4H-carborundum, hydrogen–phosphorus defect pair (H(i)–P(C))
functional: HSE
metastable E(2+/+) - E_VBM: 1.79 eV
metastable E_CBM - E(2+/+): 1.35 eV
metastable E(+/0) - E_VBM: 0.49 eV
metastable E_CBM - E(+/0): 2.66 eV

film of La2SiO5(100) [P21/c] on Sr2ZnN2(110) [I4/mmm]
functional: r2SCAN+rVV10 with HSE06 band edges
barrier height for holes going from La2SiO5 to Sr2ZnN2: -2.70 eV
barrier height for electrons going from Sr2ZnN2 to La2SiO5: 1.92 eV

orthorhombic C2H6N4O4PRb in Fdd2, #43
functional: r2SCAN+rVV10
electric field gradient Vzz at Rb: -2.65 ×10²¹ V/m²
ηQ(Rb): 0.46
absolute value of eQV_zz/h at the rubidium nucleus: 8.56 MHz
max. NQR freq. (Rb): 4.43 MHz
electric field gradient Vzz at C: 2.88 ×10²¹ V/m²
ηQ(C): 0.27

triclinic CuZn2WO6 in P1, #1
functional: AM05
highest spin moment of any atom: 0.529 μB

cubic CuIr5S8 in F-43m, #216
functional: HSE
calculated band gap in one spin channel: 0.90 eV

orthorhombic Rb2Mg5As4 in Cmcm, #63, scandium replacing magnesium (Sc(Mg)), site 8f at 0 0.36 0.61, in the growth that favours it most
functional: r2SCAN+rVV10 with HSE06 band edges
remark: further charges may be stable
formation energy for EF in the middle of the band gap: 0.49 eV

C14H32N6 in P-1
functional: r2SCAN+rVV10
mean atomic volume: 7 Å³ per atom

rhombohedral Sr2Eu(PO4)2 in R-3m, #166
functional: r²SCAN
density-of-states mass of conduction electrons: 0.30 mₑ
effective conduction band density of states (300 K): 4.1e+18 cm^-3
CB1–CB2 separation within the CBM spin channel: 0.65 eV
energy separation to the opposite-spin conduction band minimum: 0.29 eV
density-of-states mass md* for holes: 36 mₑ
hole effective density of states (Nv) at 300 K: 5.3e+21 cm^-3

La3GaO in Pm-3m
functional: HSE
lowest zone-center optical phonon frequency (negative if imaginary): 76.16 1/cm

trigonal Sr5Nb4O15 in P-3c1, #165
functional: r²SCAN
electron effective mass: 1.70 mₑ

hexagonal SrRh6Ge3Si in P-6m2, #187
functional: r²SCAN
shear modulus μ: 85.6 GPa
modulus of elasticity: 222 GPa
Poisson ratio (ν): 0.30
density ρ: 9.30 g cm⁻³
K: 184 GPa
universal anisotropy factor AU: 0.18

monoclinic zirconium(IV) oxide, tantalum–strontium defect pair (Ta(Zr)–Sr(Zr))
functional: HSE
μ_spin(q = -1): 0 μB
μ_spin(q = -2): 1 μB

tetragonal Sr3Zn2In in P4/mmm, #123
functional: r²SCAN
absolute value of eQV_zz/h at the indium nucleus: 133 MHz
max. NQR freq. (In): 22.1 MHz

palmierite-type strontium orthovanadate, aluminum replacing vanadium (Al(V)), 25% Al
functional: HSE
total magnetization of the cell: 2 μB

trigonal Se in P3121, -0.75% uniaxial strain along [1-100]
functional: HSE06+D3
lowest zone-center optical phonon frequency (negative if imaginary): 86.94 1/cm

orthorhombic CoPdGe2 in Pmc21, #26, 1 + 1 superlattice
functional: GGA-PBEsol
calculated band gap Eg: 0.0 eV

tetragonal Ba2NiZnN in P4/mmm, #123
functional: r²SCAN
NN Ni–N separation: 1.78 Å
NN Ba–N separation: 2.91 Å
dNN(Zn–Zn): 3.24 Å

tetragonal LaTiAu2Zn in I-4m2, #119
functional: GGA-PBEsol
enthalpy of formation: -0.5 eV atom⁻¹

orthorhombic NaLi2Zr3Se4S2 in Fddd, #70
functional: r²SCAN
principal plasma energy ratio ħω_p,mid/ħω_p,max: 0.97
solar absorptance of a flat surface: 62 %
visible light transmission (VLT) at 200 nm film thickness: 3 %
plasmonic FOM (−Re ε/Im ε) at 555 nm: 0.00
optical reflectance for 555 nm light: 19 %
reflectance contrast between polarisations at 555 nm: 2 points

triclinic C24H22Cl2CoN6O2 in P-1, #2
functional: r2SCAN+rVV10
hull distance: 202 meV atom⁻¹
cohesive energy per atom: 5.04 eV atom⁻¹
density ρ: 1.61 g cm⁻³

monoclinic Y4O5 in P2, #3
functional: r²SCAN
remark: the magnetic order is undecided
magnetic moment: 0.0 μB/atom

hexagonal Nb2Cr3N5 in P-6m2, #187
functional: vdW-DF3-opt1
mean atomic volume: 9 Å³ per atom

La3Zn2 in P4/mmm
functional: r²SCAN
density of states at the Fermi level: 0.94 per eV per atom

cubic FeGa4 in Im-3m, #229
functional: r²SCAN
on-site magnetic moment m_Fe: 1.91 μB